Compound  Symmetry  Case  Theory  Remark  Total energy minus that of the Pmc21 configuration in which 25% of pairs are unlike [meV atom⁻¹]
monoclinic ordered TiCoSi0.5Ge0.5  Pm  Pm ordered phase, 42% dissimilar pairs  HSE12s  doubtful: it includes the strain energy of another functional's geometry  -0.666